orthorhombic K2AgSbS4 (Pnn2, no. 34), silver vacancy defect (Vac_Ag), at (0, 0, 0.51), Wyckoff 2a
functional: r2SCAN+rVV10 with HSE06 band edges
remark: further charges may be stable
acceptor ionization energy (0/-1): 0.37 eV
(0/-1) acceptor level below the conduction band: 1.83 eV

monoclinic strontium gallate (SrGa2O4) (P2_1, no. 4), hydrogen at an interstitial site (H_i)
functional: HSE06
(+1/-1) transition level above the valence band: 4.13 eV
(+1/-1) transition level below the conduction band: 0.68 eV

β-hafnium molybdate, native hafnium interstitial (Hf_i)
functional: DD-RSH-CAM
(+4/+2) transition level above the valence band: 3.08 eV
(+4/+2) transition level below the conduction band: 2.47 eV
(+2/+1) double donor level above the valence band: 3.67 eV
(+2/+1) double donor level below the conduction band: 1.88 eV
(+1/0) donor level above the valence band: 3.94 eV
donor ionization energy (+1/0): 1.61 eV

cristobalite-type boron arsenate (I-4, no. 82), oxygen vacancy defect (Vac_O)
functional: HSE06
(+2/0) transition level above the valence band: 2.23 eV
(+2/0) transition level below the conduction band: 4.63 eV

glassy ZnSnO3, carbon at an interstitial site (C_i), average over sites
functional: HSE06
remark: this method failed its lab check; a learned potential made the glass; only 3 of 6 sites gave a value
(+4/+3) transition level above the valence band: 2.64 eV
(+4/+3) transition level below the conduction band: -0.11 eV

rhombohedral AuOF (R-3, no. 148), hydrogen at an interstitial site (H_i)
functional: r2SCAN with HSE06 band edges
(+1/0) donor level above the valence band: 1.75 eV
donor ionization energy (+1/0): 1.48 eV

tetragonal ordered Mg0.25Zn0.75Se (I-42m, no. 121), hydrogen at an interstitial site (H_i)
functional: HSE06
(+1/-1) transition level above the valence band: 1.80 eV
(+1/-1) transition level below the conduction band: 0.88 eV

orthorhombic La2CuGaSe5 (Cmc2_1, no. 36), gallium vacancy defect (Vac_Ga)
functional: r2SCAN+rVV10 with HSE06 band edges
remark: further charges may be stable
(+1/-1) transition level above the valence band: 0.38 eV
(+1/-1) transition level below the conduction band: 1.02 eV
(-1/-3) transition level above the valence band: 0.83 eV
(-1/-3) transition level below the conduction band: 0.57 eV